DFT (r2SCAN) gives ZrTaC2 [P4/mmm, no. 123] a wavelength at the reflectance minimum of 590 nm and a R at the reflectance dip of 25 %.
r²SCAN+rVV10 predicts that Sr2GaN [Pnma, no. 62] has a wavelength at the reflectance minimum of 640 nm and a R at the reflectance dip of 20 %.
DFT (r2SCAN) predicts that YCu2Sb2 [Cmcm, no. 63] has a wavelength at the reflectance minimum of 460 nm and a R at the reflectance dip of 46 %.